Simulation summary

Within MS0, ScHfTi$_{2}$Sb$_{2}$ (I4mm) is found to have a unit-cell volume of 243.8 Å³ and a number of atoms in the cell of 12.

Within DFT (r2SCAN), LaZn$_{5}$ (P6/mmm) is found to have a unit cell volume of 107.1 Å³ and a number of formula units Z of 1.

3R-NbSe$_{2}$ was studied in rVV10, where its unit cell volume (hexagonal axes) equals 205.2 Å³, its number of formula units Z equals 3 and its volume per atom equals 22.80 Å³.

Within MACE-MPA-0 (machine-learned potential), NbAuAl (P$\bar{6}$m2) is found to have a unit cell volume of 50.57 Å³ and a number of atoms in the cell of 3.

Zn$_{2}$InAl$_{2}$ (I4/mmm) was studied in vdW-DF-cx, where its volume of the unit cell (Z = 2) equals 183.8 Å³.

t-ZrO$_{2}$ was studied in PET-MAD-S 1.6+D3(BJ) (machine-learned potential), where its unit cell volume equals 67.16 Å³, its number of formula units Z equals 2 and its volume per atom equals 11.19 Å³.

Within MACE-MPA-0 (machine-learned potential), Ti$_{2}$Ni$_{3}$ (Cmcm) is found to have a volume of the conventional unit cell of 258.0 Å³ and a number of atoms in the cell of 20.

ordered W$_{0.5}$Mo$_{0.5}$N (P$\bar{3}$m1) was studied in r2SCAN+D3(BJ), where its cell volume V (4 atoms) equals 39.65 Å³.

VWPd6 (P-6m2) was studied in DFT (r2SCAN), where its cell volume V (Z = 1) equals 117.8 Å³.

Within DFT (r2SCAN), TiCoGe (P6$_{3}$/mmc) (remark: doubtful: a missing or small moment may come from starting with too little spin, or none) is found to have a unit cell volume (Z = 2) of 79.20 Å³ and a volume per atom of 13.20 Å³.

GaAs was studied in r2SCAN+rVV10, where its unit-cell volume equals 180.3 Å³, its number of formula units Z equals 4 and its volume per atom equals 22.53 Å³.

Li$_{3}$CoF$_{6}$ (C2/m) was studied in r2SCAN+U, where its unit cell volume (40 atoms) equals 416.0 Å³ and its volume per atom equals 10.40 Å³.